Computed values

| Crystal | Symmetry | experimental value | Method | Result |
|---|---|---|---|---|
| KUWO6 | No. 129 | - | r2SCAN+U | density 6.81 g/cm³; energy above competing phases 37 meV/atom |
| RhCuBe2 | Fm-3m | - | r2SCAN | density 7.64 g/cm³; cohesive energy 4.67 eV/atom; states at Fermi level 0.304 per eV per atom |
| Zr5Te4 | No. 87 | - | r2SCAN | density 7.01 g/cm³; energy above competing phases -21 meV/atom; cohesive energy 5.13 eV/atom; states at Fermi level 0.62 per eV per atom |
| ZnB2O4 | No. 148 | ZnB2O4 (phase not stated): density = 4.2 g/cm³ (single crystal) | r2SCAN | density 4.25 g/cm³; energy above competing phases 85 meV/atom; cohesive energy 5.87 eV/atom |
| LaLuWO6 | No. 4 | - | r2SCAN | density 7.52 g/cm³; energy above competing phases 14 meV/atom; cohesive energy 6.96 eV/atom |
| RbLaS2 | No. 166 | - | r2SCAN | density 3.88 g/cm³; energy above competing phases -156 meV/atom; cohesive energy 4.82 eV/atom |
| LiLuTe2 | R-3m | - | r2SCAN+rVV10 | density 6.60 g/cm³; energy above competing phases 7 meV/atom |
| Na3VO4 | No. 31 | Na3VO4 (cubic): density = 2.722 g/cm³ | r2SCAN | density 2.60 g/cm³; energy above competing phases -82 meV/atom; cohesive energy 4.75 eV/atom |